Calculated properties

crystal; space group; method; high-frequency dielectric constant ε∞ (r2SCAN); expt.
rhombohedral KNbO3; R3m; DFT-r2SCAN; 4.88; KNbO3 (Amm2): electronic permittivity 4.69
rhombohedral barium hexafluorotitanate; R-3m, #166; DFT-r2SCAN; 2.56; -
K2AgNbS4; Fddd; DFT-r2SCAN; 4.06; -
triclinic Ba8Sr7Pb(O2)16; P1, #1; DFT-r2SCAN; 3.41; -
hexagonal CsTbS2; P6_3/mmc, #194; DFT-r2SCAN; 4.69; -
BaAg2SiS4; I222; DFT-r2SCAN; 5.74; -
orthorhombic dicalcium germanide; -; DFT-r2SCAN; 12.75; -